First-principles data

Task: estimate the r²SCAN+rVV10 result for PdO2 [P6_3mc, hexagonal].
Answer: CV at 50 K 5.4 J/(mol K), CV at 100 K 15.0 J/(mol K), CV at 200 K 37.2 J/(mol K), CV at 298 K 52.2 J/(mol K), CV at 600 K 67.8 J/(mol K) and CV at 1000 K 72.3 J/(mol K)

Q: What does DFT-r2SCAN give for K2LiBO3 [C2, monoclinic]?
A: The CV at 50 K is 29.4 J/(mol K), the CV at 100 K is 65.8 J/(mol K), the CV at 200 K is 103.6 J/(mol K), the CV at 298 K is 125.3 J/(mol K), the CV at 600 K is 155.4 J/(mol K) and the CV at 1000 K is 166.6 J/(mol K).

Task: estimate the r²SCAN+U result for ZrV3O9 [Cc, monoclinic].
Answer: CV at 50 K 49 J/(mol K), CV at 100 K 112 J/(mol K), CV at 200 K 195 J/(mol K), CV at 298 K 239 J/(mol K), CV at 600 K 294 J/(mol K) and CV at 1000 K 312 J/(mol K)

Q: What does r²SCAN+rVV10 give for Zn(C2NF3)2(AsF6)2 [P2_1/c, monoclinic]?
A: The CV at 50 K is 140 J/(mol K), the CV at 100 K is 240 J/(mol K), the CV at 200 K is 386 J/(mol K), the CV at 298 K is 475 J/(mol K), the CV at 600 K is 591 J/(mol K) and the CV at 1000 K is 637 J/(mol K).

Q: What does DFT-r2SCAN give for Na3AgO2 [Ibam]?
A: The CV at 50 K is 25.8 J/(mol K), the CV at 100 K is 70.2 J/(mol K), the CV at 200 K is 116.4 J/(mol K), the CV at 298 K is 132.6 J/(mol K), the CV at 600 K is 145.2 J/(mol K) and the CV at 1000 K is 148.2 J/(mol K).

Q: What does DFT-r2SCAN give for Ag6IrF12 [R-3]?
A: The CV at 50 K is 158 J/(mol K), the CV at 100 K is 283 J/(mol K), the CV at 200 K is 391 J/(mol K), the CV at 298 K is 429 J/(mol K), the CV at 600 K is 462 J/(mol K) and the CV at 1000 K is 469 J/(mol K).

Task: estimate the DFT-r2SCAN result for CrBe12 [I4/mmm, tetragonal].
Answer: CV at 50 K 4 J/(mol K), CV at 100 K 35 J/(mol K), CV at 200 K 133 J/(mol K), CV at 298 K 204 J/(mol K), CV at 600 K 285 J/(mol K) and CV at 1000 K 309 J/(mol K)

Task: estimate the DFT-r2SCAN result for MgBeSi2P4 [I-4, tetragonal].
Answer: CV at 50 K 18.4 J/(mol K), CV at 100 K 59.2 J/(mol K), CV at 200 K 126.4 J/(mol K), CV at 298 K 158.4 J/(mol K), CV at 600 K 188.0 J/(mol K) and CV at 1000 K 195.2 J/(mol K)

Task: estimate the DFT-r2SCAN result for NbFeAs [Pnma, orthorhombic].
Answer: CV at 50 K 17.1 J/(mol K), CV at 100 K 43.8 J/(mol K), CV at 200 K 64.2 J/(mol K), CV at 298 K 69.6 J/(mol K), CV at 600 K 73.5 J/(mol K) and CV at 1000 K 74.4 J/(mol K)

Q: What does DFT-r2SCAN give for SrCaAg2As2 [P-3m1, trigonal]?
A: The CV at 50 K is 68.4 J/(mol K), the CV at 100 K is 115.8 J/(mol K), the CV at 200 K is 139.2 J/(mol K), the CV at 298 K is 144.6 J/(mol K), the CV at 600 K is 148.2 J/(mol K) and the CV at 1000 K is 149.4 J/(mol K).

Task: estimate the DFT-r2SCAN result for YbCoGe2 [Cmcm, orthorhombic].
Answer: CV at 50 K 36.8 J/(mol K), CV at 100 K 67.6 J/(mol K), CV at 200 K 88.8 J/(mol K), CV at 298 K 94.4 J/(mol K), CV at 600 K 98.4 J/(mol K) and CV at 1000 K 99.2 J/(mol K)

Q: What does DFT-r2SCAN give for MgBeSi2As4 [I-4]?
A: The CV at 50 K is 38.4 J/(mol K), the CV at 100 K is 86.4 J/(mol K), the CV at 200 K is 146.4 J/(mol K), the CV at 298 K is 171.2 J/(mol K), the CV at 600 K is 192.0 J/(mol K) and the CV at 1000 K is 196.8 J/(mol K).

Q: What does DFT-r2SCAN give for La3PdO6 [R-3, rhombohedral]?
A: The CV at 50 K is 39 J/(mol K), the CV at 100 K is 102 J/(mol K), the CV at 200 K is 180 J/(mol K), the CV at 298 K is 212 J/(mol K), the CV at 600 K is 239 J/(mol K) and the CV at 1000 K is 245 J/(mol K).

Q: What does DFT-r2SCAN give for Y2RuO6 [P21/c]?
A: The CV at 50 K is 27.9 J/(mol K), the CV at 100 K is 71.1 J/(mol K), the CV at 200 K is 137.7 J/(mol K), the CV at 298 K is 173.7 J/(mol K), the CV at 600 K is 208.8 J/(mol K) and the CV at 1000 K is 218.7 J/(mol K).

Q: What does DFT-r2SCAN give for La3Y2Ga3O12 [Ia-3d, cubic]?
A: The CV at 50 K is 62 J/(mol K), the CV at 100 K is 172 J/(mol K), the CV at 200 K is 326 J/(mol K), the CV at 298 K is 398 J/(mol K), the CV at 600 K is 468 J/(mol K) and the CV at 1000 K is 488 J/(mol K).

Task: estimate the r²SCAN+U result for LiCaNiF6 [P-31c].
Answer: CV at 50 K 28.8 J/(mol K), CV at 100 K 83.7 J/(mol K), CV at 200 K 156.6 J/(mol K), CV at 298 K 187.2 J/(mol K), CV at 600 K 214.2 J/(mol K) and CV at 1000 K 220.5 J/(mol K)